Calculated properties

compound & space group & functional & elastic tensor component C$_{46}$ [GPa] \\
\hline
Y4PSe2S & P2/m & DFT (r2SCAN) & 24.8 \\